First-principles data

tetragonal FrRbK$_2$OI$_2$ (No. 107) by r²SCAN+D3(BJ) => cell volume V 540.7 Å³, number of formula units Z 2
orthorhombic Zr$_3$PtC (No. 74) by DFT (r2SCAN) => unit-cell volume 360.0 Å³, number of atoms in the cell 20
orthorhombic HgVO$_3$ (No. 62) by r²SCAN+U => unit cell volume (Z = 4) 221.8 Å³
tetragonal Fe$_2$Pt (No. 141) by DFT (r2SCAN) => unit cell volume 321.4 Å³, number of formula units Z 8, volume per atom 13.39 Å³
CuPt-ordered Ga$_2$PAs by DFT (LDA) => volume of the unit cell (hexagonal axes, 12 atoms) 254.1 Å³
cubic SrCeF$_6$ (No. 225) by DFT (r2SCAN) => cell volume 770.2 Å³, number of formula units Z 4
rhombohedral AlBNSb (No. 160) by DFT (PBEsol) => unit cell volume (hexagonal axes, 24 atoms) 345.9 Å³
hexagonal AgAuAl$_2$O$_4$ (No. 187) by PBEsol+D3 => unit-cell volume 87.53 Å³, number of formula units Z 1
Zn4GeSTe4 (I4mm) by SevenNet-0 (machine-learned potential) (remark: doubtful: it relaxed to a cell whose proportions differ from the given one's by over 8%) => conventional cell volume (Z = 2) 499.1 Å³
orthorhombic Fe$_2$MnPd$_2$Ni$_3$ (No. 25) by DFT (PBE) (remark: not the ground state) => unit cell volume (8 atoms) 102.3 Å³
orthorhombic YCo$_3$Ni$_2$ (No. 65) by MACE-MPA-0 (machine-learned potential) => unit cell volume 165.9 Å³, number of atoms in the cell 12
trigonal PbZn$_5$Se$_6$ (No. 156) by SevenNet-0 (machine-learned potential) => unit cell volume 308.5 Å³, number of formula units Z 1, volume per atom 25.70 Å³